Q: What does r²SCAN give for ReOsB4 (Pmma)?
A: The total magnetic moment per formula unit is 0.00 μB.